First-principles data

Crystal; Space group; Case; Method; Remark; Heat of solution from its element [eV]
Nb4CuSi; P4/mcc; Y in dilute solid solution; r2SCAN; "it replaces Nb; with a chemical potential of 0.0 eV for the replaced atom"; 1.05
Y2RhSi2; C2/m; Zr in dilute solid solution; r2SCAN; "it replaces Y; with a chemical potential of -0.77 eV for the replaced atom"; -0.61
Sr3Ir4Ga4; I-43m; dilute Si solute; r2SCAN; "it replaces Ga; with a chemical potential of -1.1 eV for the replaced atom"; -1.77
Hf3Al3N; Fd-3m; Co in dilute solid solution; r2SCAN; "it replaces Al; with a chemical potential of -0.55 eV for the replaced atom"; -1.52